r2SCAN+rVV10 run on CuC2S2O6F6 (P-1) finished: heat capacity Cv at 50 K = 71 J/(mol K), heat capacity Cv at 100 K = 133 J/(mol K), heat capacity Cv at 200 K = 214 J/(mol K), heat capacity Cv at 298 K = 269 J/(mol K), heat capacity Cv at 600 K = 357 J/(mol K), heat capacity Cv at 1000 K = 396 J/(mol K)
r2SCAN run on AgAlSiS4 (I-4) finished: heat capacity Cv at 50 K = 40.6 J/(mol K), heat capacity Cv at 100 K = 79.8 J/(mol K), heat capacity Cv at 200 K = 126.7 J/(mol K), heat capacity Cv at 298 K = 148.4 J/(mol K), heat capacity Cv at 600 K = 167.3 J/(mol K), heat capacity Cv at 1000 K = 171.5 J/(mol K)
r2SCAN run on NASICON-type KZr2As3O12 finished: heat capacity Cv at 50 K = 76 J/(mol K), heat capacity Cv at 100 K = 162 J/(mol K), heat capacity Cv at 200 K = 274 J/(mol K), heat capacity Cv at 298 K = 331 J/(mol K), heat capacity Cv at 600 K = 407 J/(mol K), heat capacity Cv at 1000 K = 432 J/(mol K)
r2SCAN run on BaGe6N8 (Imm2) finished: heat capacity Cv at 50 K = 44 J/(mol K), heat capacity Cv at 100 K = 112 J/(mol K), heat capacity Cv at 200 K = 206 J/(mol K), heat capacity Cv at 298 K = 262 J/(mol K), heat capacity Cv at 600 K = 334 J/(mol K), heat capacity Cv at 1000 K = 358 J/(mol K)